Formula  Space group  Functional  Other spins edge below the valence band top [eV]  Other spins edge above the conduction band bottom [eV]
C12H16Cl2N4Ni  No. 14  r²SCAN+rVV10  0.64  0.37